Simulation summary

| crystal | symmetry | theory | result |
|---|---|---|---|
| C₁₂H₂₄Ca₂N₆NiO₂₄ | P1̄ | r²SCAN+U+rVV10 | average partial charge on calcium by Bader partitioning 1.66 e; average partial charge on nickel by Bader partitioning 1.35 e; average partial charge on carbon by Bader partitioning 0.98 e; average partial charge on oxygen by Bader partitioning -1.09 e; average partial charge on nitrogen by Bader partitioning -0.57 e; average partial charge on hydrogen by Bader partitioning 0.55 e |
| Ir₂PdZn₆ | P3̄1m | r²SCAN | N(EF) with SOC 0.28 per eV per atom |